First-principles data

Formula	Space group	lab value	Functional	Result
VSbO5	#15	-	r²SCAN	convex hull distance ΔE_hull 0.0 meV/atom; atomisation energy per atom 5.04 eV/atom; D_calc 4.17 g cm⁻³; formation energy per atom including spin-orbit coupling -1.975 eV/atom
seligmannite (PbCuAsS3)	-	density 5.38 g/cm³ (seligmannite)	r²SCAN	convex hull distance ΔE_hull 7 meV/atom; atomisation energy per atom 3.48 eV/atom; D_calc 5.28 g cm⁻³; formation energy per atom including spin-orbit coupling -0.362 eV/atom
Au2SiS3	Pnnm	-	r2SCAN+rVV10	convex hull distance ΔE_hull 60 meV/atom; atomisation energy per atom 3.96 eV/atom; D_calc 6.38 g cm⁻³; formation energy per atom including spin-orbit coupling -0.331 eV/atom
Cu2MgSiSe4	I-42m	Cu2MgSiSe4 (orthorhombic, Pmn21): density 4.676 g/cm³ (single crystal, calculated from X-ray cell)	r²SCAN	convex hull distance ΔE_hull 15 meV/atom; atomisation energy per atom 3.68 eV/atom; D_calc 4.69 g cm⁻³
C4H6N10	P21/c	-	r2SCAN+rVV10	convex hull distance ΔE_hull 182 meV/atom; atomisation energy per atom 4.64 eV/atom; D_calc 1.83 g cm⁻³
SrPuO4	C2/m	SrPuO4 (rhombohedral, R-3m): density 7.72 g/cm³	r2SCAN+U	convex hull distance ΔE_hull 69 meV/atom; D_calc 8.02 g cm⁻³
CePu2N4	Fd-3m	-	r²SCAN	convex hull distance ΔE_hull 46 meV/atom; atomisation energy per atom 5.66 eV/atom; D_calc 9.80 g cm⁻³; formation energy per atom including spin-orbit coupling -1.488 eV/atom
Cs2NpSe3 (cesium neptunium selenide)	#12	-	r2SCAN+rVV10	convex hull distance ΔE_hull 0.0 meV/atom; atomisation energy per atom 4.02 eV/atom; D_calc 5.69 g cm⁻³; formation energy per atom including spin-orbit coupling -1.588 eV/atom
CeBr2Cl	#11	-	r2SCAN+U	convex hull distance ΔE_hull 0.0 meV/atom; D_calc 4.72 g cm⁻³
Cs3K(SeO3)2	#164	-	r²SCAN	convex hull distance ΔE_hull 0.0 meV/atom; atomisation energy per atom 3.69 eV/atom; D_calc 4.11 g cm⁻³
Hg3ZnS4 (mercury zinc sulfide)	#215	-	r2SCAN+rVV10	convex hull distance ΔE_hull 42 meV/atom; atomisation energy per atom 2.41 eV/atom; D_calc 6.92 g cm⁻³; formation energy per atom including spin-orbit coupling -0.393 eV/atom
Cs3TlFe2Cl8 (cesium thallium iron chloride)	#5	-	r2SCAN+U+rVV10	convex hull distance ΔE_hull 58 meV/atom; D_calc 3.66 g cm⁻³; formation energy per atom including spin-orbit coupling -1.658 eV/atom